Computed values

| Formula | Space group | Functional | Result |
|---|---|---|---|
| Sr4PdCu3 | Pmm2, #25 | r2SCAN | Fermi-level DOS projected onto Sr 4d orbitals (per eV per Sr atom) 0.48; Fermi-level DOS projected onto Pd 4d orbitals (per eV per Pd atom) 0.099; Fermi-level DOS projected onto Cu 3d orbitals (per eV per Cu atom) 0.053 |
| SrMg2AuGe | I4mm, #107 | r2SCAN | Fermi-level DOS projected onto Sr 4d orbitals (per eV per Sr atom) 0.52; Fermi-level DOS projected onto Au 5d orbitals (per eV per Au atom) 0.049; Fermi-level DOS projected onto Ge 4s orbitals (per eV per Ge atom) 0.023; Fermi-level DOS projected onto Ge 4p orbitals (per eV per Ge atom) 0.42 |
| SrMgZnGa2 | I-4m2, #119 | r2SCAN | Fermi-level DOS projected onto Sr 4d orbitals (per eV per Sr atom) 0.38; Fermi-level DOS projected onto Zn 3d orbitals (per eV per Zn atom) 0.011; Fermi-level DOS projected onto Ga 4s orbitals (per eV per Ga atom) 0.035; Fermi-level DOS projected onto Ga 4p orbitals (per eV per Ga atom) 0.56 |
| Pd8Ga2Sb | C2/m, #12 | r2SCAN | Fermi-level DOS projected onto Pd 4d orbitals (per eV per Pd atom) 0.28; Fermi-level DOS projected onto Ga 4s orbitals (per eV per Ga atom) 0.084; Fermi-level DOS projected onto Ga 4p orbitals (per eV per Ga atom) 0.35; Fermi-level DOS projected onto Sb 5s orbitals (per eV per Sb atom) 0.072; Fermi-level DOS projected onto Sb 5p orbitals (per eV per Sb atom) 0.44 |
| Na2BaCd2Sn2 | R-3m, #166 | r2SCAN | Fermi-level DOS projected onto Ba 5d orbitals (per eV per Ba atom) 0.28; Fermi-level DOS projected onto Cd 4d orbitals (per eV per Cd atom) 0.004; Fermi-level DOS projected onto Sn 5s orbitals (per eV per Sn atom) 0.001; Fermi-level DOS projected onto Sn 5p orbitals (per eV per Sn atom) 0.13 |
| LaTh3N4 | Cmmm, #65 | r2SCAN | Fermi-level DOS projected onto La 5d orbitals (per eV per La atom) 0.66; Fermi-level DOS projected onto La 4f orbitals (per eV per La atom) 0.088; Fermi-level DOS projected onto Th 6d orbitals (per eV per Th atom) 0.40; Fermi-level DOS projected onto Th 5f orbitals (per eV per Th atom) 0.26; Fermi-level DOS projected onto N 2p orbitals (per eV per N atom) 0.052 |
| VPd9Al2 | P4/mmm, #123 | r2SCAN | Fermi-level DOS projected onto V 3d orbitals (per eV per V atom) 1.13; Fermi-level DOS projected onto Pd 4d orbitals (per eV per Pd atom) 0.54; Fermi-level DOS projected onto Al 3p orbitals (per eV per Al atom) 0.099 |
| CaAuBi | R3m | r²SCAN+rVV10 | Fermi-level DOS projected onto Ca 3d orbitals (per eV per Ca atom) 0.18; Fermi-level DOS projected onto Au 5d orbitals (per eV per Au atom) 0.041; Fermi-level DOS projected onto Bi 6s orbitals (per eV per Bi atom) 0.006; Fermi-level DOS projected onto Bi 6p orbitals (per eV per Bi atom) 0.24 |
| AlCr3VTe8 | R3m, #160 | r²SCAN+rVV10 | Fermi-level DOS projected onto Al 3p orbitals (per eV per Al atom) 0.014; Fermi-level DOS projected onto Cr 3d orbitals (per eV per Cr atom) 0.11; Fermi-level DOS projected onto V 3d orbitals (per eV per V atom) 0.79; Fermi-level DOS projected onto Te 5s orbitals (per eV per Te atom) 0.004; Fermi-level DOS projected onto Te 5p orbitals (per eV per Te atom) 0.13 |
| Mg14AgIn | P4/mmm, #123 | r2SCAN | Fermi-level DOS projected onto Ag 4d orbitals (per eV per Ag atom) 0.032; Fermi-level DOS projected onto In 5s orbitals (per eV per In atom) 0.057; Fermi-level DOS projected onto In 5p orbitals (per eV per In atom) 0.50 |
| Zr5Al2Te2 | Cmce, #64 | r2SCAN | Fermi-level DOS projected onto Zr 4d orbitals (per eV per Zr atom) 0.65; Fermi-level DOS projected onto Al 3p orbitals (per eV per Al atom) 0.072; Fermi-level DOS projected onto Te 5s orbitals (per eV per Te atom) 0.005; Fermi-level DOS projected onto Te 5p orbitals (per eV per Te atom) 0.082 |
| Sn3SbSe6 | P21/m | r²SCAN+rVV10 | Fermi-level DOS projected onto Sn 5s orbitals (per eV per Sn atom) 0.22; Fermi-level DOS projected onto Sn 5p orbitals (per eV per Sn atom) 0.072; Fermi-level DOS projected onto Sb 5s orbitals (per eV per Sb atom) 0.072; Fermi-level DOS projected onto Sb 5p orbitals (per eV per Sb atom) 0.091; Fermi-level DOS projected onto Se 4p orbitals (per eV per Se atom) 0.25 |
| MoPd12Au3 | P4/mmm | r2SCAN | Fermi-level DOS projected onto Mo 4d orbitals (per eV per Mo atom) 1.67; Fermi-level DOS projected onto Pd 4d orbitals (per eV per Pd atom) 0.89; Fermi-level DOS projected onto Au 5d orbitals (per eV per Au atom) 0.22 |
| BaAgZn3 | Fmm2, #42 | r2SCAN | Fermi-level DOS projected onto Ba 5d orbitals (per eV per Ba atom) 0.99; Fermi-level DOS projected onto Ag 4d orbitals (per eV per Ag atom) 0.032; Fermi-level DOS projected onto Zn 3d orbitals (per eV per Zn atom) 0.005 |
| Sr2IrPd3Ga4 | P-4m2, #115 | r2SCAN | Fermi-level DOS projected onto Sr 4d orbitals (per eV per Sr atom) 0.38; Fermi-level DOS projected onto Ir 5d orbitals (per eV per Ir atom) 0.36; Fermi-level DOS projected onto Pd 4d orbitals (per eV per Pd atom) 0.19; Fermi-level DOS projected onto Ga 4s orbitals (per eV per Ga atom) 0.061; Fermi-level DOS projected onto Ga 4p orbitals (per eV per Ga atom) 0.46 |
| BaIn2Sn2 | I4/mmm, #139 | r2SCAN | Fermi-level DOS projected onto Ba 5d orbitals (per eV per Ba atom) 0.21; Fermi-level DOS projected onto In 5s orbitals (per eV per In atom) 0.043; Fermi-level DOS projected onto In 5p orbitals (per eV per In atom) 0.19; Fermi-level DOS projected onto Sn 5s orbitals (per eV per Sn atom) 0.061; Fermi-level DOS projected onto Sn 5p orbitals (per eV per Sn atom) 0.35 |